Simulation summary

Task: estimate the PET-OMAD-S (machine-learned potential) result for ZnInGaSnN4 (Pm).
Answer: volume of the unit cell (8 atoms) 107.4 Å³

Q: What does r2SCAN give for La2Pd9Al (Cmmm)?
A: The cell volume is 440.2 Å³ and the number of formula units Z is 2.

Q: What does r2SCAN give for Hf3AuCu2Zn3 (P-62m)?
A: The unit-cell volume is 148.0 Å³ and the number of atoms in the cell is 9.

Q: What does LDA give for Cs2Cd3N2S (P6/mmm)?
A: The unit cell volume (8 atoms) is 263.8 Å³ and the volume per atom is 32.98 Å³.